Computed values

orthorhombic TiGeSi (Fdd2, #43) by PBEsol => bulk resistivity at room temperature 12.6 μΩ·cm